DFT results

r²SCAN run on calcium metaborate [P21/c] finished: volume of the conventional unit cell (Z = 8) = 502.3 Å³
r²SCAN run on Cs2KAlCl6 [Fm-3m] finished: volume of the conventional unit cell (40 atoms) = 1202 Å³